Calculated properties

Formula	Space group	Theory	Result
ZnNiF4	Cmmm	r2SCAN+U	Zn-site Vzz 1.65 ×10²¹ V/m²; Zn quadrupolar asymmetry parameter ηQ 0.29; magnitude of the Zn quadrupole coupling constant 4.87 MHz; frequency of the uppermost Zn NQR line 1.44 MHz; Ni-site Vzz -1.18 ×10²¹ V/m²; Ni quadrupolar asymmetry parameter ηQ 0.29
Mg3Rh3Zn2B	P-62m	r2SCAN	Mg-site Vzz -0.50 ×10²¹ V/m²; Mg quadrupolar asymmetry parameter ηQ 0.11; magnitude of the Mg quadrupole coupling constant 2.40 MHz; frequency of the uppermost Mg NQR line 0.718 MHz; Rh-site Vzz -0.82 ×10²¹ V/m²; Rh quadrupolar asymmetry parameter ηQ 0.25
CsDyBeSe3	P21/m	r2SCAN+rVV10	Cs-site Vzz -8.00 ×10²¹ V/m²; Cs quadrupolar asymmetry parameter ηQ 0.57; magnitude of the Cs quadrupole coupling constant 0.663 MHz; frequency of the uppermost Cs NQR line 0.137 MHz; Be-site Vzz -0.28 ×10²¹ V/m²; Be quadrupolar asymmetry parameter ηQ 0.21
MgAlSi	Pnma	r2SCAN	Mg-site Vzz -0.49 ×10²¹ V/m²; Mg quadrupolar asymmetry parameter ηQ 0.55; magnitude of the Mg quadrupole coupling constant 2.37 MHz; frequency of the uppermost Mg NQR line 0.675 MHz; Al-site Vzz 0.36 ×10²¹ V/m²; Al quadrupolar asymmetry parameter ηQ 0.38
Mn5Rh6Al	Immm	r2SCAN	Al-site Vzz -0.11 ×10²¹ V/m²; Al quadrupolar asymmetry parameter ηQ 0.32; magnitude of the Al quadrupole coupling constant 0.381 MHz; frequency of the uppermost Al NQR line 0.112 MHz
MgMn4Sn6	I-42m	r2SCAN	Mg-site Vzz -0.44 ×10²¹ V/m²; Mg quadrupolar asymmetry parameter ηQ 0.81; magnitude of the Mg quadrupole coupling constant 2.11 MHz; frequency of the uppermost Mg NQR line 0.577 MHz; Mn-site Vzz 4.66 ×10²¹ V/m²; Mn quadrupolar asymmetry parameter ηQ 0.66
Ti4Ir5Ga	P4/mmm	r2SCAN	Ga-site Vzz -2.23 ×10²¹ V/m²; Ga quadrupolar asymmetry parameter ηQ 0.00; magnitude of the Ga quadrupole coupling constant 9.24 MHz; frequency of the uppermost Ga NQR line 4.62 MHz
Cr3RhTe8	R-3m	r2SCAN+rVV10	Cr-site Vzz -0.92 ×10²¹ V/m²; Cr quadrupolar asymmetry parameter ηQ 0.64; magnitude of the Cr quadrupole coupling constant 3.34 MHz; frequency of the uppermost Cr NQR line 1.78 MHz; Rh-site Vzz -2.29 ×10²¹ V/m²; Rh quadrupolar asymmetry parameter ηQ 0.02
Ag2MoO2F4	C2/m	r2SCAN+rVV10	Ag-site Vzz -6.84 ×10²¹ V/m²; Ag quadrupolar asymmetry parameter ηQ 0.40; Mo-site Vzz -40.3 ×10²¹ V/m²; Mo quadrupolar asymmetry parameter ηQ 0.02; magnitude of the Mo quadrupole coupling constant 21.4 MHz; frequency of the uppermost Mo NQR line 6.43 MHz
ScAgSi	Pnma	r2SCAN	Si-site Vzz 2.99 ×10²¹ V/m²; Si quadrupolar asymmetry parameter ηQ 0.28
CaAgAu2Ga2	P-3m1	r2SCAN	Ga-site Vzz 8.23 ×10²¹ V/m²; Ga quadrupolar asymmetry parameter ηQ 0.00; magnitude of the Ga quadrupole coupling constant 34.0 MHz; frequency of the uppermost Ga NQR line 17.0 MHz
Zr3C2P	P63/mmc	r2SCAN	C-site Vzz 0.34 ×10²¹ V/m²; C quadrupolar asymmetry parameter ηQ 0.00; P-site Vzz -1.17 ×10²¹ V/m²; P quadrupolar asymmetry parameter ηQ 0.00